[PBEsol] AlGa5N6 (Cmmm): θ_D^el = 763.9 K
[r2SCAN+rVV10] B2 TmTl(111) covered by hexagonal magnesium diboride (0001): separation work = 3.35 J/m², shortest interatomic distance across the interface = 2.63 angstrom, contact potential difference (CPD) = 1.76 eV
[r2SCAN+rVV10] Cs2RbGe2Cl7 (C2/m): electron effective mass m_n* (density of states) = 0.98 m0, electron effective density of states (Nc) at 300 K = 2.4e+19 per cm³, energy difference between the first and second conduction bands = 0.00 eV, effective hole mass = 0.38 m0, density of states effective mass of holes = 0.63 m0, valence-band effective DOS at 300 K = 1.2e+19 per cm³
[r2SCAN] Al7Cu2Sr3 (R-3m): L* = 82, CIELAB a* (+ red, − green) = -1, CIE b* = 3, chroma in the CIE L*a*b* colour space = 3
[r2SCAN] CrCuS4Sn (P4_122): E_f = -0.73 eV atom⁻¹
[r2SCAN+rVV10] Br2Zr (P-1): E_above_hull = 60 meV/atom, cohesive energy E_c = 4.44 eV atom⁻¹, density ρ = 5.04 g cm⁻³; vs lab value: Br2Zr (phase not stated): density = 5 g/cm³
[r2SCAN] AlGaO3 (Pna2_1), (0 1 0)-oriented surface: E_surf = 1.75 J/m²
[r2SCAN+rVV10] Br5FrK4 (Immm): average Fr Bader charge = 0.82 e, average K Bader charge = 0.85 e, average Br Bader charge = -0.84 e
[HSE06] ILiO6Ti (R-3): calculated energy gap = 3.98 eV
[r2SCAN] Ba5In6La (Immm) (remark: metallic, and in good metals electrons carry most of the heat): ratio of bulk to shear moduli (K/G) = 1.94, longitudinal sound velocity = 2.93 km/s, S-wave velocity V_S = 1.62 km/s, mean sound velocity v_m = 1.80 km/s, Debye temperature (Θ_D) = 161 K, κ_ph,min = 0.31 W/mK
[r2SCAN with HSE06's shift] a-Ge15P10Te35Se40 (remark: a learned potential made the glass): n(1550 nm) = 3.148
[r2SCAN] MgNSc3 (Pm): V/N = 19.0 Å³/atom
[r2SCAN] CuNi2Pt (I-4m2): principal EFG component V_zz at the Cu site = -0.49 ×10²¹ V/m², asymmetry parameter η of the Cu EFG tensor = 0.00, Cu NQCC (absolute value) = 2.60 MHz, highest zero-field quadrupole resonance frequency of the Cu nuclei = 1.30 MHz
[r2SCAN] Cu2ZnZr (Fm-3m), (1 1 1)-oriented surface, top layer a half layer of Cu, then Zn: E_vac − E_F = 4.08 eV
[PBEsol] MoCo4Pt (F-43m), +3% biaxial strain in the (001) plane: magnetic moment = 0.62 μB per atom
[r2SCAN] AlBaLaO4 (P2_12_12_1): average on-site harmonic force constant for barium = 108 N/m, average on-site harmonic force constant for lanthanum = 184 N/m, average on-site harmonic force constant for aluminum = 461 N/m, average on-site harmonic force constant for oxygen = 180 N/m
[r2SCAN] AmInIr (P-62m): V/N = 21.9 Å³/atom
[r2SCAN+SOC] IrPSr (P2_13), free holes (remark: The undoped crystal's own electrons and holes change the coefficient by 10 μV/K or more up to 10²¹ per cm³ at 300 K, up to 10²¹ at 600 K and up to 10²¹ at 900 K, and the second set's often at heavier doping and lower temperature too. Those values hang on the overlap, and on giving electrons and holes the same relaxation time. r2SCAN can close a real gap. HSE06 gives these bands no gap): peak τ-scaled power factor σS²/τ at 300 K = 0.10 ×10¹⁰ W/(m K² s), peak τ-scaled power factor σS²/τ at 600 K = 0.53 ×10¹⁰ W/(m K² s), peak τ-scaled power factor σS²/τ at 900 K = 1.8 ×10¹⁰ W/(m K² s)
[r2SCAN] N2OTi2 (Iba2), (0 1 1)-oriented surface: E_surf = 1.47 J/m²
[rev-vdW-DF2] AcRhSr (R-3m): interlayer slip barrier per unit area = 2.43 meV Å⁻², interlayer sliding barrier (at the harder gap if there are two) = 2.43 meV Å⁻²
[r2SCAN] YCoNi (Imma): minimum Co–Co interatomic distance = 2.44 angstrom, nearest-neighbour bond length d(Co–Ni) = 2.55 angstrom, nearest-neighbour bond length d(Y–Ni) = 2.89 angstrom
[r2SCAN] AuCu4Ga3Y2 (P-4m2) (remark: metallic, and in good metals electrons carry most of the heat): ratio of bulk to shear moduli (K/G) = 3.91, longitudinal sound velocity = 4.22 km/s, S-wave velocity V_S = 1.84 km/s, mean sound velocity v_m = 2.08 km/s, Debye temperature (Θ_D) = 240 K, κ_ph,min = 0.66 W/mK
[r2SCAN] Er2GeRh3 (R-3m): resistivity–mean free path product along the worst axis = 20.9 ×10⁻¹⁶ Ω m²
[HSE06+SOC] Bi2GeTe4 (R-3m), electrons as charge carriers: Seebeck coefficient S at T = 300 K and doping concentration 1e+18 cm⁻³ = -187 μV/K, Seebeck coefficient S at T = 300 K and doping concentration 1e+19 cm⁻³ = -117 μV/K, Seebeck coefficient S at T = 300 K and doping concentration 1e+20 cm⁻³ = -46 μV/K